Computed values

ZrBr₂Cl₂ (#13) by r²SCAN+rVV10 → mean Bader charge on zirconium atoms 2.32 e, mean Bader charge on bromine atoms -0.50 e, mean Bader charge on chlorine atoms -0.66 e
CoPdSe₄ (#10) by r²SCAN+rVV10 → mean Bader charge on cobalt atoms 0.55 e, mean Bader charge on palladium atoms 0.26 e, mean Bader charge on selenium atoms -0.20 e
MnAlO₄ (#109) by r²SCAN+U → mean Bader charge on manganese atoms 2.08 e, mean Bader charge on aluminum atoms 2.60 e, mean Bader charge on oxygen atoms -1.17 e
HfPtZn (#189) by r2SCAN meta-GGA → mean Bader charge on hafnium atoms 1.81 e, mean Bader charge on platinum atoms -1.88 e, mean Bader charge on zinc atoms 0.07 e
GdPtAl (#62) by r2SCAN meta-GGA → mean Bader charge on gadolinium atoms 1.54 e, mean Bader charge on platinum atoms -3.00 e, mean Bader charge on aluminum atoms 1.47 e
K2HfBr6 (P21/c) by r²SCAN+rVV10 → mean Bader charge on potassium atoms 0.86 e, mean Bader charge on hafnium atoms 2.33 e, mean Bader charge on bromine atoms -0.68 e
V₂Mn₃Ga₃ (#71) by r2SCAN meta-GGA → mean Bader charge on vanadium atoms 0.52 e, mean Bader charge on manganese atoms 0.15 e, mean Bader charge on gallium atoms -0.50 e
Ca5Cu2Ir2O12 (P1) by r²SCAN+U → mean Bader charge on calcium atoms 1.60 e, mean Bader charge on copper atoms 1.09 e, mean Bader charge on iridium atoms 1.94 e, mean Bader charge on oxygen atoms -1.17 e